- La2LiO3 (No. 71): DFT (PBEsol) net magnetic moment 0.00 μB per formula unit
- TlInNpCl6 (P42nm): r²SCAN+U total magnetic moment per formula unit 3.00 μB